formula  symmetry  case  theory  theoretical energy gap [eV]
InSb0.933N0.067  F-43m, #216  substitutionally disordered alloy  HSE06  0.00
monoclinic BaMo2O16P4  P21/c, #14  -  HSE06  3.24
orthorhombic ScSi2Y  Amm2, #38  keeping the YScGe2 lattice  HSE06  0.00
cubic Cu3MnTe4  P-43m, #215  -  r²SCAN+rVV10  0.00
cubic Fe4IrNb  F-43m, #216  -  r²SCAN  0.00
orthorhombic ISSc  Pmmn, #59  -  HSE06  2.88
LaCeAl2O6  R32  -  r²SCAN+U  1.96
tetragonal Cr5W3  P4/mmm, #123  keeping the V3Cr5 lattice  AM05  0.00